Simulation summary

Within r2SCAN+rVV10, the (101) surface plane of Pb3TiO5 (lead titanium oxide) in No. 4 is found to have a surface semilocal electron affinity of 2.57 eV and a surface semilocal ionisation energy of 5.52 eV.

Within r2SCAN+rVV10, the (011) surface plane of Rb2PtTe2 (rubidium platinum telluride) in No. 71 is found to have a surface semilocal electron affinity of 2.16 eV and a surface semilocal ionisation energy of 3.32 eV.